Simulation summary

F4 Mn1 Rb1 [P4/mbm, #127] by r²SCAN+U => crystal density 3.68 g/cm³
ordered MnSe₀.₂₅S₀.₇₅ [P4/mmm, #123] by r²SCAN+rVV10 => crystal density 4.63 g/cm³, signed distance to the hull of all other phases (positive above) 29 meV atom⁻¹, cohesive energy 4.25 eV atom⁻¹
Ir2 Si2 Sr1 [I4/mmm, #139] by r²SCAN => crystal density 9.84 g/cm³, signed distance to the hull of all other phases (positive above) -124 meV atom⁻¹, cohesive energy 6.03 eV atom⁻¹, electronic DOS g(EF) 0.24 per eV per atom
1:2 ordered perovskite Ba₃MgTa₂O₉ by r²SCAN+rVV10 => crystal density 7.69 g/cm³, signed distance to the hull of all other phases (positive above) -81 meV atom⁻¹, cohesive energy 6.77 eV atom⁻¹ [experiment: density = 7.637 g/cm³ (perovskite, theoretical density from lattice constants)]